DFT results

Calculations on InAlSb2 (P3m1) (+0.75% uniaxial strain along [11-20]) with PBEsol yield a lowest q = 0 optical phonon frequency ν_opt (minus sign if imaginary) of 35.27 cm-1. With PBEsol, we obtain for Na3OCl (Pm-3m) ((001) in-plane biaxial strain of +0.5%) a lowest q = 0 optical phonon frequency ν_opt (minus sign if imaginary) of 69.10 cm-1. With LDA, we obtain for CoNiSn2 (P4/mmm) a lowest q = 0 optical phonon frequency ν_opt (minus sign if imaginary) of 69.80 cm-1. With RPBE, we obtain for ordered In0.5Al0.5P (P3m1) (constrained to the GaAlP2 lattice) a lowest q = 0 optical phonon frequency ν_opt (minus sign if imaginary) of 61.02 cm-1. With SevenNet-l3i5 (machine-learned potential), we obtain for WGeTi (I4mm) a lowest q = 0 optical phonon frequency ν_opt (minus sign if imaginary) of 128.2 cm-1. Calculations on AuNi2Si (Fm-3m) with SevenNet-0 (machine-learned potential) yield a lowest q = 0 optical phonon frequency ν_opt (minus sign if imaginary) of 107.7 cm-1. Calculations on PbSnF2I2 (P4mm) with LDA yield a lowest q = 0 optical phonon frequency ν_opt (minus sign if imaginary) of -42.96 cm-1. Calculations on NaMgAs (P4/nmm) with PBEsol yield a lowest q = 0 optical phonon frequency ν_opt (minus sign if imaginary) of 82.60 cm-1, a κ_l,avg (300 K) of 2.275 W m-1 K-1, a κ_L perpendicular to c at 300 K of 2.692 W m-1 K-1, a lattice thermal conductivity in the c direction at 300 K of 1.441 W m-1 K-1 and a direction-averaged lattice contribution to the thermal conductivity at 300 K with every element isotopically pure of 2.319 W m-1 K-1. With PET-MAD-S 1.6 (machine-learned potential), we obtain for Ti3WAl2C2 (P3m1) a lowest q = 0 optical phonon frequency ν_opt (minus sign if imaginary) of 86.77 cm-1. With LDA, we obtain for Heusler ScPd2Al (constrained to the ScPd2Ga lattice) a lowest q = 0 optical phonon frequency ν_opt (minus sign if imaginary) of 105.7 cm-1. With PBEsol, we obtain for LiCuO2 (C2/m) a lowest q = 0 optical phonon frequency ν_opt (minus sign if imaginary) of 156.4 cm-1, a κ_l,avg (300 K) of 15.65 W m-1 K-1 and a direction-averaged lattice contribution to the thermal conductivity at 300 K with every element isotopically pure of 15.87 W m-1 K-1. With PBE, we obtain for Sc2C (P-3m1) a lowest q = 0 optical phonon frequency ν_opt (minus sign if imaginary) of 204.3 cm-1.